At the r2SCAN level, Sr/Zn site exchange in scheelite-type ZnSrF4 (charge: 0) shows a formation energy of a close antisite pair of 1.30 eV.
According to r2SCAN, Al/Y site exchange in AlY3N (space group #221) (charge: 0) has a formation energy of a close antisite pair of 5.30 eV.
According to r2SCAN, Sc/Ta site exchange in wolframite-type scandium orthotantalate (charge: 0) has a formation energy of a close antisite pair of 0.96 eV.